DFT results

RPBE gives perovskite KMgF3 [#221] (remark: the highest of several) a LO phonon frequency at Γ of 481 cm^-1.